Simulation summary

At the r2SCAN meta-GGA level, Ga₂Pd₅Sr [Immm] (remark: metallic, and in good metals electrons carry most of the heat) shows a ratio of bulk to shear moduli (K/G) of 2.61, a longitudinal acoustic velocity of 4.36 km/s, a transverse speed of sound of 2.20 km/s, a mean sound velocity vm of 2.46 km/s, a Debye temp. of 280 K and a minimum lattice thermal conductivity κ_min of 0.71 W/(m K).
At the DFT (PBEsol) level, the (110) face of L21 AlNi₂Sc (thickness t = 8.5 Å) shows a surface formation energy of 1.66 J/m².
According to r2SCAN+rVV10, R-3m Sr3P2O8(0001) on P4/nmm BiOCl(001) has an ideal work of separation of 0.274 J/m², a shortest film–substrate distance of 3.17 Å and an interface dipole (ID) of -0.220 eV.
At the r2SCAN+rVV10 level, AmCsCl₃ [P4/mbm] shows an effective density of states in the valence band at 300 K of 1.9e+20 per cm³ and a valence-band separation Ev1 − Ev2 within the VBM spin channel of 0.00 eV.